r2SCAN gives V2Si2O7 (space group P-1) an absorption length at 30.4 nm (TDDFT) of 17.1 nm, an absorption length at 58.4 nm (TDDFT) of 6.9 nm, a R(30.4 nm) from TDDFT of 0.74 % and a R(58.4 nm) from TDDFT of 11.6 %.